DFT results

* MgSr<sub>2</sub>AsP in Cmc2<sub>1</sub>, #36: r2SCAN+rVV10 m*<sub>h</sub>,a 0.36 m_e, effective hole mass parallel to b 1.6 m_e, hole eff. mass (c direction) 1.8 m_e
* CrAlGaF<sub>6</sub> in C2, #5: r2SCAN+U hole effective mass at 20° from the a axis 24 m_e, effective hole mass parallel to b 26 m_e
* TaMg<sub>2</sub>LaN<sub>4</sub> in Pmn2<sub>1</sub>, #31: r²SCAN m*<sub>h</sub>,a 0.76 m_e, effective hole mass parallel to b 3.5 m_e, hole eff. mass (c direction) 13 m_e
* WEuO<sub>4</sub> in I4<sub>1</sub>/a, #88: r²SCAN hole effective mass in the ab plane 32 m_e
* C<sub>23</sub>H<sub>45</sub>N<sub>3</sub>O<sub>3</sub> in P1, #1: r2SCAN+rVV10 hole effective mass at 4° from [1−10] 1.8 m_e, hole effective mass at 4° from [110] 6.4 m_e
* Tl<sub>2</sub>TeSe<sub>4</sub> in C2/m, #12: r2SCAN+rVV10 m* of holes at 2° from the c-axis 0.21 m_e, m<sub>h</sub>* (2° from a*) 1.1 m_e, effective hole mass parallel to b 1.8 m_e
* Na2(OH)Cl in P21/m: r²SCAN effective hole mass parallel to b 1.5 m_e, m*<sub>h</sub>,a 26 m_e
* Na<sub>4</sub>PuO<sub>4</sub>(OH)<sub>3</sub>·2H<sub>2</sub>O in P-1, #2: r²SCAN hole effective mass m<sub>h</sub>* at 14° from [010] 26 m_e, hole effective mass at 18° from [1−1−1] 49 m_e